Computed values

r²SCAN+rVV10 run on GeSn2S2Se4 [P3m1, No. 156] finished: min. optical phonon freq. at Γ (imag. as negative) = 19.46 cm^-1